DFT results

DFT-r2SCAN gives triclinic CaZn2P2O8 (P-1) an average Bader charge of Ca of 1.69 e, an average Bader charge of Zn of 1.40 e, an average Bader charge of P of 3.87 e and an average Bader charge of O of -1.53 e.
DFT-r2SCAN predicts that orthorhombic Sr2Ge3 (Cmcm) has an average Bader charge of Sr of 1.35 e and an average Bader charge of Ge of -0.90 e.
r2SCAN+rVV10 predicts that trigonal Au2YBaSb2 (P-3m1) has an average Bader charge of Ba of 1.30 e, an average Bader charge of Y of 1.78 e, an average Bader charge of Au of -1.07 e and an average Bader charge of Sb of -0.47 e.
DFT-r2SCAN predicts that orthorhombic VNbO5 (Pnma) has an average Bader charge of Nb of 2.97 e, an average Bader charge of V of 2.32 e and an average Bader charge of O of -1.06 e.
r2SCAN+rVV10 predicts that triclinic CdB3O3(OH)5·H2O (P-1) has an average Bader charge of Cd of 1.44 e, an average Bader charge of H of 0.63 e, an average Bader charge of B of 2.43 e and an average Bader charge of O of -1.46 e.
r2SCAN+rVV10 predicts that monoclinic ScRbGeTe3 (P21/m) has an average Bader charge of Rb of 0.79 e, an average Bader charge of Sc of 1.70 e, an average Bader charge of Ge of 0.31 e and an average Bader charge of Te of -0.94 e.
DFT-r2SCAN predicts that rhombohedral SnAl2MgO6 (R3) has an average Bader charge of Mg of 1.76 e, an average Bader charge of Al of 2.59 e, an average Bader charge of Sn of 2.55 e and an average Bader charge of O of -1.58 e.
DFT-r2SCAN gives monoclinic AlCu (Cm) an average Bader charge of Cu of -1.17 e and an average Bader charge of Al of 1.17 e.
r2SCAN+rVV10 predicts that rhombohedral NpY3Tl4Te8 (R-3m) has an average Bader charge of Tl of 0.50 e, an average Bader charge of Y of 1.85 e, an average Bader charge of Np of 1.65 e and an average Bader charge of Te of -1.15 e.
DFT-r2SCAN predicts that Sc12In3Sn (P4/mmm) has an average Bader charge of Sc of 0.86 e, an average Bader charge of In of -2.44 e and an average Bader charge of Sn of -2.41 e.
r2SCAN+rVV10 gives triclinic Hg3OCl2 (P-1) an average Bader charge of Hg of 0.67 e, an average Bader charge of O of -0.97 e and an average Bader charge of Cl of -0.52 e.
r2SCAN+U predicts that monoclinic Mn3O4F2 (Cm) has an average Bader charge of Mn of 1.96 e, an average Bader charge of O of -1.10 e and an average Bader charge of F of -0.75 e.
DFT-r2SCAN gives HfAuSi (Cmcm) an average Bader charge of Hf of 1.59 e, an average Bader charge of Au of -0.73 e and an average Bader charge of Si of -0.86 e.
r2SCAN+rVV10 gives orthorhombic ZnLaTlSe3 (Cmcm) an average Bader charge of Tl of 0.61 e, an average Bader charge of La of 1.83 e, an average Bader charge of Zn of 0.70 e and an average Bader charge of Se of -1.05 e.
DFT-r2SCAN gives monoclinic GaCu2TeS2 (Cc) an average Bader charge of Cu of 0.53 e, an average Bader charge of Ga of 0.99 e, an average Bader charge of Te of -0.40 e and an average Bader charge of S of -0.83 e.
DFT-r2SCAN gives Cr3Rh3Ir2 (Immm) an average Bader charge of Cr of 0.90 e, an average Bader charge of Rh of -0.58 e and an average Bader charge of Ir of -0.49 e.
r2SCAN+rVV10 gives PbEu3I8 (P3m1) an average Bader charge of Pb of 1.01 e, an average Bader charge of Eu of 1.46 e and an average Bader charge of I of -0.67 e.
DFT-r2SCAN gives La3BiO2 (I4/mmm) an average Bader charge of La of 1.54 e, an average Bader charge of Bi of -1.74 e and an average Bader charge of O of -1.44 e.
DFT-r2SCAN predicts that ZrRu3Ga2 (P-3m1) has an average Bader charge of Zr of 1.63 e, an average Bader charge of Ru of -0.75 e and an average Bader charge of Ga of 0.31 e.
DFT-r2SCAN predicts that tetragonal RhFeCaAs2 (I-4m2) has an average Bader charge of Ca of 1.44 e, an average Bader charge of Fe of 0.45 e, an average Bader charge of Rh of -0.55 e and an average Bader charge of As of -0.67 e.
r2SCAN+rVV10 gives Sr8Bi5Sb (I-4) an average Bader charge of Sr of 1.36 e, an average Bader charge of Bi of -1.79 e and an average Bader charge of Sb of -1.91 e.
DFT-r2SCAN predicts that Pa2MoSi2 (P4/mbm) has an average Bader charge of Pa of 1.23 e, an average Bader charge of Mo of -0.22 e and an average Bader charge of Si of -1.12 e.
r2SCAN+rVV10 gives trigonal BiCaRbBr6 (P312) an average Bader charge of Rb of 0.86 e, an average Bader charge of Ca of 1.56 e, an average Bader charge of Bi of 1.55 e and an average Bader charge of Br of -0.66 e.
DFT-r2SCAN predicts that tetragonal Pd4Rh2La2B (P4/mmm) has an average Bader charge of La of 1.49 e, an average Bader charge of Rh of -0.54 e, an average Bader charge of Pd of -0.47 e and an average Bader charge of B of -0.04 e.